First-principles data

HSE06 with spin–orbit coupling run on VNaO2F2 (P21, No. 4), valence-band holes finished: Seebeck coefficient at 600 K (doping 1e+18 per cm³) = 794 μV/K, Seebeck coefficient at 600 K (doping 1e+19 per cm³) = 596 μV/K, Seebeck coefficient at 600 K (doping 1e+20 per cm³) = 397 μV/K, Seebeck coefficient at 600 K (doping 1e+21 per cm³) = 194 μV/K
MACE-MPA-0 (machine-learned potential) run on InAlGa8As2P8 (C2, No. 5) finished: bulk modulus = 79 GPa